Calculated properties

According to PBE, Al₂NP (R3m) has a unit-cell volume (hexagonal axes, Z = 3) of 183.4 Å³.